Computed values

Ti4Ni2La3Ca5N12 (Amm2), double counting: fixed, bands: pbesol, kelvin: 600 by PBEsol+DMFT at 600 K with a fixed double counting => magnetic-ion character at the poorer band edge in DMFT, set to 0 if gapless or if a wide band determines the gap 0.00 %
niobium vanadium nitride (Nb4VN6) (P6322), double counting: fixed, bands: pbesol, kelvin: 600 by PBEsol+DMFT at 600 K with a fixed double counting => magnetic-ion character at the poorer band edge in DMFT, set to 0 if gapless or if a wide band determines the gap 0.00 %
Co2HfGa intermetallic (Fm-3m) by r2SCAN+DMFT at 600 K with a fixed double counting => magnetic-ion character at the poorer band edge in DMFT, set to 0 if gapless or if a wide band determines the gap 0.00 %
Ni2Pd3 (P-3m1), double counting: fixed, bands: r2scan, kelvin: 300 by r2SCAN+DMFT at 300 K with a fixed double counting => magnetic-ion character at the poorer band edge in DMFT, set to 0 if gapless or if a wide band determines the gap 0.00 %
SnAl3Ru4Fe4Ta4 (P-43m), double counting: fixed, bands: pbesol, kelvin: 600 by PBEsol+DMFT at 600 K with a fixed double counting => magnetic-ion character at the poorer band edge in DMFT, set to 0 if gapless or if a wide band determines the gap 0.00 %
Co3Rh5 (P63/mmc), double counting: fixed, bands: r2scan, kelvin: 600 by r2SCAN+DMFT at 600 K with a fixed double counting => magnetic-ion character at the poorer band edge in DMFT, set to 0 if gapless or if a wide band determines the gap 0.00 %
CoRhBi2 intermetallic (Pmm2), double counting: fixed, bands: r2scan, kelvin: 600 by r2SCAN+DMFT at 600 K with a fixed double counting => magnetic-ion character at the poorer band edge in DMFT, set to 0 if gapless or if a wide band determines the gap 0.00 %
cobalt nickel germanide (CoNiGe) (Pnma), double counting: fixed, bands: r2scan, kelvin: 600 by r2SCAN+DMFT at 600 K with a fixed double counting => magnetic-ion character at the poorer band edge in DMFT, set to 0 if gapless or if a wide band determines the gap 0.00 %
Hf3NbCo8 intermetallic (R3m) by r2SCAN+DMFT at 600 K with a fixed double counting => magnetic-ion character at the poorer band edge in DMFT, set to 0 if gapless or if a wide band determines the gap 0.00 %
Mn8Co (I4/mmm) by PBEsol+DMFT at 600 K with a fixed double counting => magnetic-ion character at the poorer band edge in DMFT, set to 0 if gapless or if a wide band determines the gap 0.00 %
Fe3Al2Si (P-3m1), double counting: fixed, bands: r2scan, kelvin: 600 by r2SCAN+DMFT at 600 K with a fixed double counting => magnetic-ion character at the poorer band edge in DMFT, set to 0 if gapless or if a wide band determines the gap 0.00 %
chromium iridium oxide (CrIrO5) (C2), double counting: following, bands: pbesol, kelvin: 600 by PBEsol+DMFT at 600 K => magnetic-ion character at the poorer band edge in DMFT, set to 0 if gapless or if a wide band determines the gap 0.00 %
strontium iron oxide (Sr2FeO4) (I4/mmm), double counting: following, bands: pbesol, kelvin: 600 by PBEsol+DMFT at 600 K => magnetic-ion character at the poorer band edge in DMFT, set to 0 if gapless or if a wide band determines the gap 0.00 %
MnPd7 intermetallic (Fm-3m), double counting: fixed, kelvin: 600 by r2SCAN+DMFT at 600 K with a fixed double counting => magnetic-ion character at the poorer band edge in DMFT, set to 0 if gapless or if a wide band determines the gap 0.00 %
zirconium tantalum nitride (ZrTaN3) (Ibca), double counting: following, bands: pbesol, kelvin: 600 by PBEsol+DMFT at 600 K => magnetic-ion character at the poorer band edge in DMFT, set to 0 if gapless or if a wide band determines the gap 0.00 %
Nb2Mn3Ge (P63/mmc), double counting: fixed, bands: r2scan, kelvin: 600 by r2SCAN+DMFT at 600 K with a fixed double counting => magnetic-ion character at the poorer band edge in DMFT, set to 0 if gapless or if a wide band determines the gap 0.00 %
tungsten manganese boride (W2MnB2) (P4/mbm), double counting: fixed, kelvin: 600 by PBEsol+DMFT at 600 K with a fixed double counting => magnetic-ion character at the poorer band edge in DMFT, set to 0 if gapless or if a wide band determines the gap 0.00 %
AlV4C3 MAX phase (P63/mmc) by PBEsol+DMFT at 600 K with a fixed double counting => magnetic-ion character at the poorer band edge in DMFT, set to 0 if gapless or if a wide band determines the gap 0.00 %
thallium cadmium nickel oxide (Tl3CdNi4O14) (R-3m), double counting: following, bands: r2scan, kelvin: 600 by r2SCAN+DMFT at 600 K => magnetic-ion character at the poorer band edge in DMFT, set to 0 if gapless or if a wide band determines the gap 0.00 %
KBaNbMoO6 (Fddd), double counting: following, bands: pbesol, kelvin: 600 by PBEsol+DMFT at 600 K => magnetic-ion character at the poorer band edge in DMFT, set to 0 if gapless or if a wide band determines the gap 0.00 %
NbTiYCaO6 (Cc), double counting: following, bands: pbesol, kelvin: 600 by PBEsol+DMFT at 600 K => magnetic-ion character at the poorer band edge in DMFT, set to 0 if gapless or if a wide band determines the gap 0.00 %
vanadium aluminum carbide (V3AlC2) (P63/mmc) by r2SCAN+DMFT at 600 K with a fixed double counting => magnetic-ion character at the poorer band edge in DMFT, set to 0 if gapless or if a wide band determines the gap 0.00 %
sodium vanadium oxide (NaV2O5) (Pmmn) by r2SCAN+DMFT at 600 K => magnetic-ion character at the poorer band edge in DMFT, set to 0 if gapless or if a wide band determines the gap 0.00 %
Ba2FeCoZn2As4 (P-4m2), double counting: fixed, bands: r2scan, kelvin: 600 by r2SCAN+DMFT at 600 K with a fixed double counting => magnetic-ion character at the poorer band edge in DMFT, set to 0 if gapless or if a wide band determines the gap 0.00 %